Formula & Symmetry & Case & observed & Theory & Remark & Result \\
\hline
Mg2SiO4 & Pbam & - & Mg2SiO4 (forsterite, Pnma): band gap = 7.8 eV & HSE & - & calculated smallest direct gap 6.53 eV \\
CuAu2Te4 & C2/m & - & - & r²SCAN & - & position of the reflectivity dip 460 nm; dip reflectance 52 % \\
AgIn3As2Te2 & P-4m2 & - & - & r²SCAN+rVV10 & - & Ag 4d contribution to N(E$_F$) in states per eV per Ag atom 0.002; In 5s contribution to N(E$_F$) in states per eV per In atom 0.00; In 5p contribution to N(E$_F$) in states per eV per In atom 0.00; As 4s contribution to N(E$_F$) in states per eV per As atom 0.00; As 4p contribution to N(E$_F$) in states per eV per As atom 0.001; Te 5s contribution to N(E$_F$) in states per eV per Te atom 0.00 \\
ZnAlAsS & #160 & - & - & r²SCAN & - & effective mass of electrons 0.21 m₀ \\
Rh$_2$Pt$_6$Zn & #12 & - & - & r²SCAN & - & zinc electric field gradient (V$_{zz}$) -1.00 ×10²¹ V/m²; Zn quadrupolar asymmetry parameter η$_Q$ 0.39; Zn NQCC (absolute value) 2.96 MHz; highest zero-field quadrupole resonance frequency of the Zn nuclei 0.864 MHz \\
Zr$_2$FeCo$_6$ & #12 & - & - & r²SCAN & - & electronic density of states at the Fermi level N(E$_F$) 0.80 per eV per atom \\
CdZrF$_6$ & #67 & - & - & optB88-vdW & - & direction-averaged hole mass m$_h$ (harmonic mean) 2.529 m₀ \\
ML WS$_2$ in contact with IrTe$_2$ & - & - & - & r²SCAN+rVV10 & - & work function Φ of the contact 5.115 eV \\
Cu$_2$Ga$_2$TeS$_3$ & #5 & Ga-on-Cu antisite defect, in the growth limit that most favours this defect & - & r²SCAN with HSE06 band edges & further charges may be stable & E$_f$(q = +2, E$_F$ = E$_{VBM}$) -0.39 eV; E$_f$(q = 0, E$_F$ = E$_{VBM}$) 1.61 eV; E$_f$(q = -1, E$_F$ = E$_{VBM}$) 3.58 eV \\
SeO$_2$ (100)/MgGeN$_2$ (010) heterointerface & - & - & - & r²SCAN+rVV10 with HSE06 band edges & - & valence band offset (SeO$_2$ relative to MgGeN$_2$) -2.49 eV; conduction band offset (SeO$_2$ relative to MgGeN$_2$) -1.64 eV \\
BiRhTeO$_6$ & #163 & - & - & r²SCAN & - & volumetric mass density 7.52 g cm⁻³; decomposition energy (negative if stable) -20 meV atom⁻¹; cohesive energy of the solid 4.16 eV atom⁻¹ \\
CoRh$_2$Se$_4$ & #12 & [001]–[010] shear strain: +5.4% & - & GGA-PBEsol & - & mean density of states in a window of roughly ±0.2 eV centred on E$_F$ 0.697 states/eV per atom; spin polarisation in the vicinity of the Fermi level -16.63 %; maximum spin magnetic moment on a single atom 0.546 μB; energy difference ΔE with respect to the unstrained lattice 6.912 meV atom⁻¹; τ$_{shear}$ 2.382 GPa \\
LiAc(SO$_4$)$_2$ & #164 & - & - & r²SCAN & - & DOS effective mass m$_d$* of the conduction band 0.68 m₀; 300 K effective density of conduction-band states N$_C$ 1.4e+19 cm^-3; spacing of the two lowest CBs 0.78 eV; m$_h$* 2.1 m₀; hole density-of-states effective mass 3.5 m₀; valence-band effective DOS at 300 K 1.6e+20 cm^-3 \\
RbSrRhO$_3$ & #12 & - & - & r²SCAN & - & total magnetic moment per atom 0.00 Bohr magnetons per atom \\
ZrIrGa & #62 & - & - & r²SCAN & - & interband ε$_2$ at 0.5 eV 59; interband ε$_2$ at 0.75 eV 45; interband ε$_2$ at 1 eV 42; interband ε$_2$ at 1.25 eV 32; interband ε$_2$ at 1.5 eV 25; interband ε$_2$ at 2 eV 17 \\
CrIr$_3$ & #221 & +3% axial strain in the [111] direction & - & r²SCAN & - & minimum optical phonon frequency ω$_{min}$ at the Γ point (imaginary modes negative) 112.4 1/cm \\
ordered Sn$_{0.25}$Si$_{0.75}$ & #164 & pressurized to 1.5 GPa & - & GGA-PBEsol & - & minimum optical phonon frequency ω$_{min}$ at the Γ point (imaginary modes negative) 45.66 1/cm; κ$_l$,avg (300 K) 36.78 W/m-K; basal-plane (⊥ c) lattice thermal conductivity at T = 300 K 42.66 W/m-K; lattice thermal conductivity in the c direction at 300 K 25.00 W/m-K; mean phonon thermal conductivity κ$_{ph}$ at 300 K, excluding phonon-isotope scattering 40.27 W/m-K \\
ZrCu$_3$ & #225 & - & - & r²SCAN & - & interband ε$_2$ at 0.5 eV 87; interband ε$_2$ at 0.75 eV 33; interband ε$_2$ at 1 eV 20; interband ε$_2$ at 1.25 eV 15; interband ε$_2$ at 1.5 eV 12; interband ε$_2$ at 2 eV 9.9 \\
SrNi2B2 & Cmcm & (111) surface, ending in B over Ni & - & r²SCAN & - & work function 3.83 eV \\
Y$_2$Ni$_3$CuP$_4$ & #115 & - & - & r²SCAN & - & Y 4d contribution to N(E$_F$) in states per eV per Y atom 0.25; Ni 3d contribution to N(E$_F$) in states per eV per Ni atom 0.39; Cu 3d contribution to N(E$_F$) in states per eV per Cu atom 0.11; P 3p contribution to N(E$_F$) in states per eV per P atom 0.23 \\
PtPoBr$_2$ & #11 & - & - & r²SCAN+rVV10 & - & average Bader volume of Pt 21.5 Å³; average Bader volume of Po 24.6 Å³; average Bader volume of Br 30.6 Å³ \\
Ba$_2$CmRuO$_6$ & #225 & - & - & r²SCAN & - & E$_{form}$ -2.64 eV atom⁻¹ \\
MgCuAgZn & F-43m & - & - & r²SCAN & - & position of the reflectivity dip 530 nm; dip reflectance 35 % \\
NbNi$_2$Ga & #225 & using the VNi$_2$Ga cell parameters & - & GGA-PBEsol & - & mean density of states in a window of roughly ±0.2 eV centred on E$_F$ 0.543 states/eV per atom; mean Fermi velocity ⟨v$_F$⟩ 3.420 10⁵ m/s; maximum spin magnetic moment on a single atom 0.000 μB \\
Sr$_2$P$_4$O$_{12}$·6H$_2$O & #2 & - & - & r²SCAN & - & DOS effective mass m$_d$* of the conduction band 0.52 m₀; 300 K effective density of conduction-band states N$_C$ 9.3e+18 cm^-3; spacing of the two lowest CBs 2.04 eV; m$_h$* 10 m₀; hole density-of-states effective mass 7.7 m₀; valence-band effective DOS at 300 K 5.4e+20 cm^-3 \\
Ta$_2$RhGa$_3$ & #194 & - & - & r²SCAN & - & per-atom electron population of the occupied Ga(4p) states 2.3; mean energy of the filled gallium 4p states measured from the Fermi level -4.31 eV \\
AuAs3Te4 & I4/mmm & - & - & r²SCAN+rVV10 & - & per-atom electron population of the occupied Te(5s) states 1.9; mean energy of the filled tellurium 5s states measured from the Fermi level -11.78 eV; per-atom electron population of the occupied Te(5p) states 4.0; mean energy of the filled tellurium 5p states measured from the Fermi level -3.77 eV \\
Sc$_3$Pt$_2$Zn$_3$ & #189 & - & - & r²SCAN & - & Zn NQCC (absolute value) 18.4 MHz; highest zero-field quadrupole resonance frequency of the Zn nuclei 5.26 MHz \\
Hf$_5$MnSb$_2$ & #140 & - & - & r²SCAN & - & total magnetic moment per atom 0.23 Bohr magnetons per atom \\
Lu$_4$ZrSn$_3$O$_{14}$ & #166 & - & - & HSE & - & calculated smallest direct gap 4.790 eV \\
YFeNi$_4$ & #65 & - & - & r²SCAN & - & per-atom electron population of the occupied Y(4d) states 2.3; mean energy of the filled yttrium 4d states measured from the Fermi level -2.76 eV; per-atom electron population of the occupied Fe(3d) states 6.6; mean energy of the filled iron 3d states measured from the Fermi level -3.37 eV; per-atom electron population of the occupied Ni(3d) states 8.8; mean energy of the filled nickel 3d states measured from the Fermi level -2.08 eV \\
FeSe$_5$U$_2$ & #15 & - & - & HSE & - & calculated band gap 1.17 eV \\